Calculated properties

magnesium scandium chromium sulfide Mg2Sc3CrS8 (R-3m, no. 166) / r2SCAN / √⟨u²⟩ per Cartesian component for Mg at 298 K: 0.099 Å / √⟨u²⟩ per Cartesian component for Sc at 298 K: 0.095 Å / √⟨u²⟩ per Cartesian component for Cr at 298 K: 0.084 Å / √⟨u²⟩ per Cartesian component for S at 298 K: 0.092 Å
C4H8N2O4 (C2/m, no. 12), +2.4% shear strain between [100] and [010] / rVV10 (remark: doubtful) / directional harmonic mean hole mass ⟨1/m_h*⟩⁻¹: 5.329 m0
hafnium niobium tin sulfide HfNbSn2S8 (P3m1, no. 156), Sn-site Bi (Bi_Sn) (site 2 of 2), 1 in 6 / PBEsol (remark: doubtful: it includes the strain energy of another functional's geometry) / substitution energy E_sub: 1.41 eV
LiO (dilithium peroxide) (F-43m, no. 216) / TM / density of states N(E) averaged over approximately E_F ± 0.2 eV: 1.841 states/eV per atom / Fermi velocity averaged over the Fermi surface: 1.679 10⁵ m/s / total-energy difference E − E_P63/mmc: 767.3 meV atom⁻¹
LiSc6RhBr12 (R-3), (11-20) surface / r2SCAN+rVV10 / CO adsorption energy with the functional used in this calculation: -0.64 eV / bond length of adsorbed CO: 1.125 Å
intermetallic WMoIrRh (Pmmm, no. 47) / PET-OMat-S (machine-learned potential) (remark: without LO-TO splitting) / highest optical phonon frequency at Γ: 199 cm-1
NaPb2IO6 (Fm-3m, no. 225) / r2SCAN shifted to the HSE06 gap+SOC / direct optical absorption onset E_onset at 10 μm⁻¹: 4.43 eV / α at 589 nm (direct transitions only): 0.00 per μm / ideal solar conversion efficiency of a 0.5 micron thick PV cell without phonon-assisted absorption: 0.0 %
Cd3SiO5 (cadmium oxyorthosilicate) (P4/nmm, no. 129) / r2SCAN+rVV10 / density: 6.41 g/cm^3 / energy relative to the most stable decomposition products: 4 meV atom⁻¹ / cohesive energy: 4.47 eV per atom
rubidium neodymium oxide RbNdO2 (R-3m, no. 166), at 300 K / r2SCAN / upper cut-off frequency enclosing 50% of the integrated spectral thermal conductivity κ(ω): 82 cm-1 / upper cut-off frequency enclosing 90% of the integrated spectral thermal conductivity κ(ω): 165 cm-1
ScSi3 (Cmcm) / r2SCAN / bare Drude plasma energy: 5.42 eV / smallest principal Drude plasma energy ħω_p: 3.57 eV / energy of the lowest-lying plasmon: 17.52 eV / localized surface plasmon resonance quality factor −ε_1/ε_2 at 633 nm: 0.03 / solar energy absorption of an opaque layer: 38 % / luminous transmittance of a 10 nm thick film: 18 %
thallium uranium tin telluride Tl2USnTe4 (P2/m, no. 10) / r2SCAN+rVV10 / 6s orbital population per Tl atom (occupied states): 1.9 / band center ε_6s − E_VBM of occupied Tl states: -5.07 eV / 6p orbital population per Tl atom (occupied states): 1.1 / 6d orbital population per U atom (occupied states): 2.4 / 5f orbital population per U atom (occupied states): 2.9 / band center ε_5f − E_VBM of occupied U states: -0.91 eV
intermetallic Rh2PdAl (I4/mmm, no. 139) / HSE06 / density of states N(E) averaged over approximately E_F ± 0.2 eV: 0.868 states/eV per atom / Fermi velocity averaged over the Fermi surface: 3.091 10⁵ m/s
intermetallic CaSrZn2Sn2 (P-3m1, no. 164) / PET-OMat-S (machine-learned potential) (remark: without LO-TO splitting) / highest optical phonon frequency at Γ: 184 cm-1
tantalum niobium carbide Ta2NbC3 (I4/mmm, no. 139) / r2SCAN / formation energy from the elements: -0.68 eV per atom
intermetallic Sr5Zn2Ga (I4/mcm, no. 140) / r2SCAN / first-neighbor distance r(Zn–Zn): 2.41 Å / closest Sr–Zn contact distance: 3.34 Å / closest Sr–Ga contact distance: 3.45 Å
Ac(111) (Fm-3m)/RbLuSe2(0001) (R-3m) / r2SCAN+rVV10 (remark: this method failed a lab check: work of separation) / work per unit area to separate the interface into two free surfaces: 0.176 J m⁻²
lithium gold bromide LiAuBr4 (P2_1/c, no. 14) / HSE06 / computed band-gap energy: 1.83 eV
cobalt nickel silicide CoNiSi (Pnma, no. 62) / r2SCAN / plasma frequency: 3.25 eV / root mean square (RMS) electron velocity on the Fermi surface: 3.11 ×10⁵ m/s / λ × ρ_0: 16.1 ×10⁻¹⁶ Ω m² / minimum plasma energy ħω_p: 2.88 eV / maximum plasma frequency: 3.43 eV / resistivity–mean free path product along the best axis: 13.8 ×10⁻¹⁶ Ω m²
C4H12N12Na2O6 (C2/m) / r2SCAN+rVV10 / principal component of the electric field gradient at the sodium site: 0.27 ×10²¹ V/m² / quadrupole asymmetry parameter for sodium: 0.87 / Na quadrupolar coupling constant C_Q (absolute value): 0.674 MHz / highest nuclear quadrupole resonance frequency of sodium: 0.377 MHz
intermetallic Au8Zn3 (C2/m, no. 12) / r2SCAN / plasma frequency: 7.33 eV / root mean square (RMS) electron velocity on the Fermi surface: 12.0 ×10⁵ m/s / λ × ρ_0: 11.3 ×10⁻¹⁶ Ω m² / minimum plasma energy ħω_p: 6.94 eV / maximum plasma frequency: 7.96 eV / resistivity–mean free path product along the best axis: 9.75 ×10⁻¹⁶ Ω m²
intermetallic SrRhAl2 (Cmcm, no. 63) / r2SCAN (remark: metallic, and in good metals electrons carry most of the heat) / K/G: 1.63 / speed of sound (longitudinal): 4.86 km s⁻¹ / transverse elastic wave velocity v_t: 2.82 km s⁻¹ / v_m: 3.13 km s⁻¹ / Debye temperature: 332 K / minimum lattice thermal conductivity: 0.74 W/(m K)
LaY15O24 (C2) / r2SCAN / principal component of the electric field gradient at the lanthanum site: -15.4 ×10²¹ V/m² / quadrupole asymmetry parameter for lanthanum: 0.60 / La quadrupolar coupling constant C_Q (absolute value): 76.6 MHz / highest nuclear quadrupole resonance frequency of lanthanum: 15.8 MHz
KHfS2F (P21/m), K vacancy / r2SCAN with HSE06 band edges (remark: further charges may be stable) / ZPL of the conduction-band-to-defect transition (initial charge state 0): 2.04 eV / lattice reorganization energy λ (e⁻ capture, initial q = 0): 0.98 eV / ⟨ħω⟩ (e⁻ capture, initial q = 0): 26 meV / lower limit of the Huang-Rhys parameter for electron capture at q = 0: 37.5 / classical electron capture barrier for charge state 0: 0.29 eV / vertical emission energy for radiative electron capture by the 0 state: 1.07 eV
intermetallic Ti5CoZn4 (P4/mmm, no. 123) / r2SCAN / elastic stiffness C11: 184 GPa / elastic stiffness C12: 74.0 GPa / elastic stiffness C13: 113 GPa / elastic stiffness C33: 131 GPa / elastic stiffness C44: 108 GPa / elastic stiffness C66: 73.7 GPa
ScIn4 (I4/m) / r2SCAN / avg. Bader charge (Sc): 1.39 e / avg. Bader charge (In): -0.35 e
PtZn2 (Immm) / r2SCAN / N(E_F) with SOC: 0.26 per eV per atom / cohesive energy with SOC: 3.15 eV per atom
Zn3SeTe2 (Cc) / PET-MAD-S 1.6 (machine-learned potential) / bulk modulus B_0: 50 GPa
platinum gold antimonide PtAuSb (C2/m, no. 12), Mössbauer hyperfine parameters of 121Sb / r2SCAN / Sb Mössbauer isomer shift with respect to InSb: -1.13 mm/s / Sb Mössbauer quadrupole coupling constant e²qQ: 1.23 mm/s / principal component of the electric field gradient at the antimony site: -2.80 ×10²¹ V/m² / quadrupole asymmetry parameter for antimony: 0.84
Cr2NiPtN (P4/mmm) / PBEsol+DMFT / maximum long-time d-shell magnetic moment in the paramagnetic phase: 3.048 Bohr magnetons / largest equal-time local magnetic moment of any d shell: 3.380 Bohr magnetons
SmAlO3 (Pnma) / r2SCAN / elastic stiffness C11: 314 GPa / elastic stiffness C12: 109 GPa / elastic stiffness C13: 115 GPa / elastic stiffness C22: 338 GPa / elastic stiffness C23: 154 GPa / elastic stiffness C33: 408 GPa
KSeO2F (potassium fluoroselenite) (P2_1/m, no. 11) / r2SCAN / K/G: 1.87 / speed of sound (longitudinal): 3.41 km s⁻¹ / transverse elastic wave velocity v_t: 1.91 km s⁻¹ / v_m: 2.12 km s⁻¹ / Debye temperature: 239 K / minimum lattice thermal conductivity: 0.58 W/(m K)
VS2 (vanadium(IV) sulfide) (R3m, no. 160), -3.6% uniaxial strain along [1-100], other dimensions held / HISS / magnetic moment per atom: 0.33 Bohr magnetons per atom